At the r2SCAN meta-GGA level, CuRh₄Sc₃ (R3̄m) shows a G of 53 GPa and a modulus of elasticity in tension of 142 GPa.

According to r2SCAN+DMFT at 600 K with no U on the anions, paramagnetic, at long wavelengths, Mo₂P₄O₁₅ (P2₁) has a long-wavelength refractive index from DMFT of 1.80.